First-principles data

Q: What does MACE-MPA-0 (machine-learned potential) give for orthorhombic Al6 Nb1 Rh2 (space group No. 69)?
A: The unit cell volume (Z = 4) is 529.5 Å³.

Task: estimate the r²SCAN result for Hf2CS MAX phase (space group No. 194).
Answer: unit cell volume (Z = 2) 118.9 Å³

Task: estimate the r²SCAN result for tetragonal Eu1 K1 Na1 Nb1 O5 (space group No. 129).
Answer: unit cell volume (Z = 2) 264.8 Å³

Q: What does r²SCAN give for tetragonal Mg6 Sr1 Zn2 (space group No. 123)?
A: The unit cell volume (9 atoms) is 210.3 Å³ and the volume per atom is 23.37 Å³.

Q: What does r2SCAN+rVV10 give for monoclinic Nb2 Pt1 S10 Sn2 (space group No. 8)?
A: The unit cell volume (Z = 2) is 656.6 Å³.

Q: What does PET-MAD-S 1.6 (machine-learned potential) give for rhombohedral Ag4 As1 Cl1 (space group No. 166)?
A: The unit cell volume (hexagonal axes, 18 atoms) is 363.2 Å³ and the volume per atom is 20.18 Å³.

Task: estimate the r²SCAN result for rhombohedral Cu6 Pd12 Ta1 (space group No. 148).
Answer: unit cell volume (hexagonal axes) 800.3 Å³ and number of formula units Z 3

Q: What does r²SCAN give for tetragonal Ag1 Cu1 I2 (space group No. 122)?
A: The unit cell volume is 497.9 Å³ and the number of formula units Z is 4.

Task: estimate the r²SCAN result for tetragonal As1 In2 P1 (space group No. 115).
Answer: unit cell volume (4 atoms) 108.3 Å³

Task: estimate the r²SCAN result for cubic Fe3 Ge1 (space group No. 223).
Answer: unit cell volume 99.03 Å³, number of atoms in the cell 8 and volume per atom 12.38 Å³

Task: estimate the r²SCAN result for tetragonal O6 Sn1 Sr1 Ti2 (space group No. 123).
Answer: unit cell volume (10 atoms) 120.2 Å³ and volume per atom 12.02 Å³

Q: What does WC give for cubic Bi1 Co1 Cu1 (space group No. 216)?
A: The unit cell volume (12 atoms) is 225.1 Å³.

Q: What does PBEsol give for monoclinic Al2 As1 Ga8 P1 Sb8 (space group No. 8)?
A: The unit cell volume is 1091 Å³ and the number of formula units Z is 2.

Q: What does TPSS give for cubic Al1 Hf1 Ni1 Pd1 (space group No. 216)?
A: The unit cell volume is 241.8 Å³ and the number of atoms in the cell is 16.

Q: What does GAM give for orthorhombic As3 Mg2 P1 (space group No. 36)?
A: The unit cell volume is 606.0 Å³ and the number of formula units Z is 4.

Q: What does r2SCAN+D4 give for tetragonal F4 O1 U1 (space group No. 87)?
A: The unit cell volume is 180.6 Å³ and the number of formula units Z is 2.

Q: What does r²SCAN give for trigonal Al1 Au1 Hf1 Ni1 (space group No. 164)?
A: The unit cell volume is 129.9 Å³, the number of formula units Z is 2 and the volume per atom is 16.24 Å³.

Task: estimate the PET-OMat-S (machine-learned potential) result for orthorhombic As1 Ga1 In3 P3 (space group No. 25).
Answer: unit cell volume 206.1 Å³ and number of formula units Z 1

Task: estimate the GFN1-xTB (tight binding) result for monoclinic Ge1 Si5 (space group No. 12).
Answer: unit cell volume (24 atoms) 536.7 Å³

Q: What does r2SCAN+rVV10 give for tetragonal Mg1 Rh1 Ti1 (space group No. 129)?
A: The unit cell volume (6 atoms) is 96.48 Å³.

Q: What does r²SCAN give for hexagonal C1 Mg1 Mo1 Ti1 (space group No. 186)?
A: The unit cell volume (8 atoms) is 117.8 Å³.

Task: estimate the PBEsol result for orthorhombic C1 N3 Zr4 (space group No. 65).
Answer: unit cell volume 192.5 Å³ and number of formula units Z 2

Task: estimate the r2SCAN+rVV10 result for MgIrSb (space group P63/mmc).
Answer: unit cell volume 107.0 Å³ and number of formula units Z 2

Task: estimate the PBEsol result for tetragonal Co1 Ga1 Mn1 (space group No. 107).
Answer: unit cell volume 72.50 Å³, number of atoms in the cell 6 and volume per atom 12.08 Å³

Task: estimate the LDA result for tetragonal Pt2 Sb1 Ti2 Tl1 (space group No. 122).
Answer: unit cell volume (24 atoms) 466.7 Å³ and volume per atom 19.45 Å³

Task: estimate the PET-OMat-S (machine-learned potential) result for rhombohedral As1 In2 N1 (space group No. 160).
Answer: unit cell volume (hexagonal axes, 12 atoms) 267.9 Å³

Task: estimate the r²SCAN result for monoclinic Ba1 O7 Sn2 Zr1 (space group No. 5).
Answer: unit cell volume 354.5 Å³ and number of atoms in the cell 22

Task: estimate the PBEsol result for monoclinic Ca2 Se3 Si2 Te3 (space group No. 8).
Answer: unit cell volume 530.2 Å³ and number of formula units Z 2

Task: estimate the optB88-vdW result for monoclinic Al1 Ga1 In2 P4 (space group No. 6).
Answer: unit cell volume 189.1 Å³ and number of atoms in the cell 8

Task: estimate the r2SCAN+rVV10 result for trigonal In36 Se18 Tc1 Te17 (space group No. 156).
Answer: unit cell volume (Z = 1) 2283 Å³

Q: What does r²SCAN give for tetragonal As1 Cd2 K2 Sn1 (space group No. 99)?
A: The unit cell volume (Z = 1) is 178.4 Å³ and the volume per atom is 29.74 Å³.

Task: estimate the LDA result for rock-salt SnAs.
Answer: unit cell volume 182.3 Å³, number of atoms in the cell 8 and volume per atom 22.79 Å³